Computed values

tetragonal SrAlGeF (P4/nmm, No. 129) (at 300 kelvin) was studied in DFT-r2SCAN, where its upper cut-off frequency enclosing 50% of the integrated spectral thermal conductivity κ(ω) for 100 nm grains equals 93 cm^-1 and its upper cut-off frequency enclosing 90% of the integrated spectral thermal conductivity κ(ω) for 100 nm grains equals 264 cm^-1. Within r2SCAN with HSE06 band edges, AlAs(001) with a Mo$_3$Ga overlayer (remark: this method failed its lab check) is found to have an n-type SBH of 0.80 eV and a p-type SBH of 1.20 eV. monoclinic Bi$_4$TeSe$_5$ (Cm, No. 8) was studied in SevenNet-0+D3(BJ) (machine-learned potential), where its G$_H$ equals 12.03 GPa, its VRH-averaged elastic modulus E equals 32.52 GPa, its maximum zone-centre vibrational frequency of the computational cell equals 166.2 cm^-1, its energy of mixing ΔE$_{mix}$ (reference states: Bi$_2$Te$_3$ and Bi$_2$Se$_3$, both in space group R3m) equals -3.619 meV per atom and its isotropic Poisson ratio (VRH) equals 0.352. Within r2SCAN+rVV10, AgSbS (Pnma) (at 300 K) is found to have a κ$_L$ along a in a single 100 nm grain of 0.35 W m-1 K-1, a lattice thermal conductivity along the b axis within a single 100 nm grain of 0.85 W m-1 K-1 and an intragrain lattice thermal conductivity along c for a grain size of 100 nm of 0.35 W m-1 K-1. The (11$\bar{1}$) face of monoclinic K$_2$(H$_6$TeO$_6$)(SeO$_4$) (C2/c, No. 15) (KO (out of KO$_2$) termination above O (out of OSe), Se (out of OSe), O, H, O (out of KO$_2$) and 2 H) was studied in DFT-r2SCAN, where its outward displacement of the outermost O atoms relative to the slab centre equals -0.09 Å and its outward displacement of the outermost K atoms relative to the slab centre equals -0.26 Å. Within r2SCAN+rVV10, monoclinic Na$_2$SrNpCl$_8$ (sodium strontium neptunium chloride) (P2/m, No. 10) is found to have a volume of 28.6 Å3/atom. tetragonal MgPtTaO$_6$ (magnesium platinum tantalum oxide) (P4$_2$nm, No. 102) was studied in DFT-r2SCAN, where its EFG V$_{zz}$ (Mg) equals 0.64 ×10²¹ V/m², its Mg-site field-gradient asymmetry parameter equals 0.58, its size of the Mg NMR quadrupolar coupling C$_Q$ equals 3.07 MHz, its highest pure quadrupole resonance frequency of magnesium equals 0.871 MHz, its EFG V$_{zz}$ (Ta) equals 11.2 ×10²¹ V/m² and its Ta-site field-gradient asymmetry parameter equals 0.57. Within DFT-r2SCAN, trigonal CsKTeO$_3$ (P$\bar{3}$m1, No. 164) is found to have an ab-plane hole mass of 28 m_0 and a hole effective mass along [001] of 1.6 m_0. orthorhombic Co$_3$Zn$_2$B$_2$ (cobalt zinc boride) (Cmmm, No. 65) was studied in HISS (remark: doubtful: the cell isn't fully relaxed), where its mean density of states in a window of roughly ±0.2 eV centred on E$_F$ equals 0.141 states/eV per atom, its near-E$_F$ spin polarization equals 27.34 % and its largest on-site spin moment equals 1.878 Bohr magnetons. monoclinic CdTeAt (C2/m, No. 12) was studied in r2SCAN+rVV10, where its monolayer electron affinity χ equals 3.60 eV, its monolayer thickness between outermost atomic centers equals 4.28 Å, its interlayer d-spacing of the bulk equals 6.50 Å and its shortest interatomic distance between layers equals 3.65 Å. Within DFT-r2SCAN, monoclinic Ag$_2$B$_2$TeS$_2$Se (C2, No. 5) (+3.6% equibiaxial strain in (001)) is found to have a softest optical mode frequency at q = 0 (negative if unstable) of 26.87 cm^-1, an average electronic part of the relative permittivity of 8.198 and a long-wavelength index of refraction (isotropic average) of 2.863. Within DFT-r2SCAN, orthorhombic Ba$_2$CuO$_3$ (barium copper oxide) (Immm, No. 71) (-0.5% uniaxial strain parallel to [001]) is found to have a softest optical mode frequency at q = 0 (negative if unstable) of 89.24 cm^-1. Within DFT-r2SCAN, monoclinic Pb$_2$Ti$_4$O$_9$F$_2$ (C2/m, No. 12) (remark: without LO-TO splitting) is found to have a highest phonon wavenumber at q = 0 (without LO–TO splitting) of 892 cm^-1. Within HSE06+D3(BJ), monoclinic BiSb$_3$STe$_5$ (Pm, No. 6) (-1.2% uniaxial strain parallel to [001]) is found to have a calculated lowest direct bandgap of 0.451 eV. The Sn 3d core level of rutile SnO2 (P42/mnm) (reference: white tin, in space group 141) was studied in DFT-r2SCAN, where its binding energy E$_B$ (E$_{VBM}$ = 0) equals 484.65 eV, its binding energy shift ΔE$_B$ equals -0.25 eV, its initial-state component of the XPS chemical shift equals -2.09 eV and its screening contribution to the core-level shift equals 1.84 eV. Within r2SCAN+rVV10, orthorhombic GdTe$_3$ (gadolinium telluride) (Cmcm, No. 63) is found to have a net magnetic moment μ of 0.00 μB per atom. When unstrained SiO2 (amorphous, vitreous silica) is measured, the thermal conductivity is 1.4 W/(m K) (298 K). When unstrained SiO2 (low quartz, P3121) is measured, the thermal conductivity is 10 W/(m K) (single crystal, along c, 298 K). When unstrained SiO2 (quartz, P3121) is measured, the thermal conductivity is 6.19 W/(m K) (in the basal plane, 323 K). beta-cristobalite SiO$_2$ (I$\bar{4}$2d, No. 122) (+2% uniaxial strain parallel to [110]) was studied in DFT-r2SCAN, where its softest optical mode frequency at q = 0 (negative if unstable) equals 123.4 cm^-1, its isotropic average of the lattice thermal conductivity tensor at room temperature equals 9.295 W m-1 K-1, its lattice thermal conductivity κ$_⊥$ (normal to c) at room temperature equals 9.570 W m-1 K-1, its lattice thermal conductivity κ$_L$ along c at room temperature equals 8.744 W m-1 K-1 and its lattice thermal conductivity (κ$_{xx}$ + κ$_{yy}$ + κ$_{zz}$)/3 at room temperature with one isotope per element equals 9.310 W m-1 K-1. Within DFT-r2SCAN, rhombohedral K$_2$Cd(CO$_3$)$_2$ (R$\bar{3}$m, No. 166) is found to have a convex hull distance ΔE$_{hull}$ of 0.0 meV per atom, an atomization energy per atom of 4.92 eV/atom and a density of 3.53 g cm⁻³. beta-MoO$_3$ (P2$_1$/c, No. 14) was studied in r2SCAN+U, where its shear elastic modulus equals 37 GPa and its elastic modulus equals 85 GPa. triclinic V$_4$O$_7$F$_5$ (P1, No. 1) (gap: G0W0, wavelength: 365, period: 100, width: 30, height: 150) was studied in Meep, on r2SCAN+U with the gap of VASP's G0W0 from r2SCAN, where its wire-grid polarizer extinction ratio at 365 nm equals 2.4 dB and its TM transmittance of the wire-grid polarizer at 365 nm equals 91 %. Within DFT-r2SCAN, rhombohedral HfNb$_3$O$_8$ (hafnium niobium oxide) (R$\bar{3}$m, No. 166) (-1% equibiaxial strain in (0001)) (remark: doubtful) is found to have a minimum first-shell distance around Hf of 2.180 Å and a distance from hafnium to the furthest atom in its first coordination sphere of 2.197 Å. Within DFT-HSE06, cubic Zr$_3$GeO$_8$ (P$\bar{4}$3m, No. 215) is found to have a calculated lowest direct bandgap of 5.74 eV and a calculated band gap with SOC of 5.70 eV. Within r2SCAN, Reuss's bound at 300 K, cubic ScZr$_3$N$_4$ (scandium zirconium nitride) (Pm$\bar{3}$m, No. 221) is found to have a r2SCAN Reuss-averaged bulk modulus at room temperature of 243.6 GPa. monoclinic Ca$_2$Ag$_3$F$_8$ (calcium silver fluoride) (C2/m, No. 12) was studied in DFT-r2SCAN, where its logarithmic derivative of the magnetic moment with respect to volume equals 0.18 and its bulk modulus −V(∂P/∂V) equals 65.0 GPa. Within r2SCAN+U, LiCrSi$_2$O$_6$ pyroxene (C2/c, No. 15) is found to have an incompressibility of 136 GPa. Within DFT (LDA), trigonal GeSiC (P$\bar{3}$m1, No. 164) (-3.6% equibiaxial strain in (0001)) is found to have a mean density of states in a window of roughly ±0.2 eV centred on E$_F$ of 0.167 states/eV per atom. The 237Np Mössbauer spectrum of Na4Sc3NpSe8 (R-3m) was studied in DFT-r2SCAN, where its Np IS vs. NpAl$_2$ equals 19 mm/s. Within DFT-r2SCAN, tetragonal intermetallic FeCo$_3$Ga$_2$ (P4/mmm, No. 123) is found to have a vibrational free energy at 50 K of 38 meV per atom, a vibrational free energy at 100 K of 36 meV per atom, a vibrational free energy at 200 K of 23 meV per atom, a vibrational free energy at 298 K of -1 meV per atom, a vibrational free energy at 600 K of -115 meV per atom and a vibrational free energy at 1000 K of -326 meV per atom. CrFe2Ni5 (I4/mmm) was studied in DFT-r2SCAN, where its saturation magnetization equals 0.72 T and its DOS spin polarization at E$_F$ equals -77 %. K2NaAlH6 (Fm-3m) was studied in DFT-r2SCAN, where its one-dimensional r.m.s. amplitude of vibration of potassium atoms at 0 K equals 0.062 Å, its one-dimensional r.m.s. amplitude of vibration of sodium atoms at 0 K equals 0.068 Å, its one-dimensional r.m.s. amplitude of vibration of aluminum atoms at 0 K equals 0.055 Å and its one-dimensional r.m.s. amplitude of vibration of hydrogen atoms at 0 K equals 0.149 Å. tetragonal La$_2$Pd$_4$SnP$_3$ (lanthanum palladium tin phosphide) (P$\bar{4}$m2, No. 115) was studied in DFT-r2SCAN, where its La 5d PDOS per atom integrated over occupied states equals 2.1, its band center ε_5d − E$_F$ of occupied La states equals -2.75 eV, its La 4f PDOS per atom integrated over occupied states equals 0.2, its band center ε_4f − E$_F$ of occupied La states equals -2.07 eV, its Pd 4d PDOS per atom integrated over occupied states equals 9.2 and its band center ε_4d − E$_F$ of occupied Pd states equals -3.57 eV. Niobium on the uranium site in monoclinic Ba$_2$CaUO$_6$ (barium calcium uranium oxide) (C2/m, No. 12) was studied in r2SCAN with HSE06 band edges, where its N$_{unpaired}$ (q = +1) equals 0.00, its N$_{unpaired}$ (q = 0) equals 1 and its N$_{unpaired}$ (q = -1) equals 0.00.